Calculated properties

According to r2SCANh, A15 AlNb3 (space group No. 223) has a Θ_D of 216 K. Measurements on AlNb3 (Pm-3n) find a Debye temperature of 290 K.
According to r2SCANh, hexagonal close-packed Tl has a Θ_D of 93.2 K. Experimentally, it has a Debye temperature of 96 K (298 K, calorimetric, room temperature fit).